First-principles data

[r²SCAN] Al2Cu7MnSi2 in P2/c: total spin moment = 0.00 μB per formula unit
[r²SCAN] Hf3N4 in Fd-3m: total spin moment = 0.00 μB per formula unit
[r²SCAN] CeHgO3Rb in Imm2 (remark: the magnetic order is undecided): total spin moment = 0.02 μB per formula unit
[r²SCAN+U] MnO5SrV in C2/c: total spin moment = 0.00 μB per formula unit
[r²SCAN] AuHf2Pd5 in P4/mmm: total spin moment = 0.00 μB per formula unit
[DFT-LDA] kagome LuMn6Sn6 in P6/mmm (remark: other calculations of this phase find no net moment): total spin moment = 12.35 μB per formula unit
[r²SCAN] HfNbV in Imma: total spin moment = 0.00 μB per formula unit
[r²SCAN] Fe2RaS4 in I422: total spin moment = 0.00 μB per formula unit
[r²SCAN+rVV10] Ba2SiS4 in P21/m: total spin moment = 0.00 μB per formula unit
[r²SCAN] DyRh2Si2 in P4/nmm (remark: 4f moments left out): total spin moment = 0.00 μB per formula unit
[GGA-PBE] BiMn2SbO6 in R3 (remark: another spin order may be lower): total spin moment = 8.0 μB per formula unit
[DFT-LDA] MnAl6Sn2 in P-62m: total spin moment = 0.46 μB per formula unit